| formula | symmetry | functional | remark | result |
|---|---|---|---|---|
| AgGaP2S6 | P2/c | r²SCAN+rVV10 | - | total magnetization per formula unit 0.00 Bohr magnetons |
| HgTi$_{11}$Ge$_{11}$WO$_{48}$ | Amm2 | r2SCAN | - | magnetic moment per formula unit 0.00 μB |
| CaMnTc2O6 | P42/nmc | r²SCAN+U | - | magnetic moment per formula unit 0.00 μB |
| Cu$_3$TeO$_3$F$_3$ | R3 | r2SCAN | another spin order may be lower | magnetic moment 2.0 μB per formula unit |
| CrBrI2 | Ama2 | LDA | not the ground state | magnetic moment 3.0 μB per formula unit |
| MoReSSe$_3$ | P3m1 | PBE | - | net moment per formula unit 0.47 μB |
| CrMoW$_2$N$_4$ | P$\bar{6}$2m | r2SCAN | doubtful; another spin order may be lower | total spin moment 1.50 μB per formula unit |
| VMoCl4 | P2/m | LDA | doubtful; another spin order may be lower | total spin moment per formula unit 1.31 μB |